Simulation summary

La₂MnO₂Se₂ in P-4m2 by r²SCAN → closest La–O contact distance 2.37 angstrom, closest Mn–Se contact distance 2.54 angstrom
Mg₄Ag₅In in P4/mmm by r²SCAN → ΔE_f -0.18 eV atom⁻¹
diamond-cubic Ge, Ga on a lattice site complexed with S on a lattice site by HSE → binding energy E_b (positive means attraction) for Ga_{Ge} (q = -1) + S_{Ge} (q = +2) ⇌ (Ga_{Ge}-S_{Ge}) (q = +1) 1.04 eV, binding energy E_b (positive means attraction) for Ga_{Ge} (q = -1) + S_{Ge} (q = +1) ⇌ (Ga_{Ge}-S_{Ge}) (q = 0) 0.77 eV, binding energy E_b (positive means attraction) for Ga_{Ge} (q = -1) + S_{Ge} (q = 0) ⇌ (Ga_{Ge}-S_{Ge}) (q = -1) 0.56 eV
In5AlN3As3 in P3m1 by PET-OMat-S (machine-learned potential) → bulk elastic modulus 71 GPa